Within DFT-PBEsol, Fe₄Ga₃Ge (R3) (remark: another spin order may be lower) is found to have a total magnetic moment of 6.95 μB/formula unit.
Co₄PdNi (P6̄m2) was studied in r²SCAN+rVV10 (remark: another spin order may be lower), where its net moment equals 8.42 μB/formula unit.